Computed values

1. Ru2Ir7C (P-3m1): DFT-r2SCAN net moment 0.00 μB/atom
2. Hg3SeS2 (C2): r2SCAN+rVV10 net moment 0.00 μB/atom
3. LiAgZr2F11 (C2/m): DFT-r2SCAN net moment 0.00 μB/atom
4. MoAs (I4_1md): r2SCAN+rVV10 net moment 0.00 μB/atom
5. NaAuI2 (R-3m): DFT-HSE06 net moment 0.00 μB/atom
6. MgCoO2 (P3m1): DFT-PBE (remark: not the ground state) net moment 0.75 μB/atom
7. LiBN2H6 (C2): DFT-HSE06 net moment 0.00 μB/atom
8. CuAlSi2N4 (I-4): HSEsol net moment 0.00 μB/atom